rhombohedral Ag2NbO6Ta in R-3, #148
functional: MACE-MPA-0 (machine-learned potential)
cell volume V (hexagonal axes, 30 atoms): 376.8 Å³